r²SCAN+rVV10 gives Ti3Se2Te4 (space group P-6m2) a cell volume of 241.0 Å³ and a number of formula units Z of 1.
PET-OMAD-S+D3(BJ) (machine-learned potential) predicts that GeSi5N8 (space group Pm) has a volume of the unit cell (14 atoms) of 149.0 Å³.
PBEsol predicts that hexagonal WN (space group No. 194) has a unit cell volume of 79.97 Å³ and a number of atoms in the cell of 8.
r²SCAN+rVV10 predicts that tetragonal InCdZr5Lu (space group No. 123) has a unit cell volume of 179.8 Å³ and a number of formula units Z of 1.
OFR2 predicts that rhombohedral ErBaB2O6 (space group No. 148) has a unit cell volume (hexagonal axes, 30 atoms) of 408.1 Å³.
r2SCAN predicts that orthorhombic BiSc5Te4 (space group No. 71) has a unit cell volume of 516.3 Å³ and a number of formula units Z of 2.
PET-OMAD-S (machine-learned potential) predicts that tetragonal Cd2ZnTi5 (space group No. 139) has a unit cell volume of 266.3 Å³, a number of atoms in the cell of 16 and a volume per atom of 16.64 Å³.
r2SCAN predicts that orthorhombic Nb2Ba5O10 (space group No. 36) has a cell volume (68 atoms) of 1166 Å³ and a volume per atom of 17.15 Å³.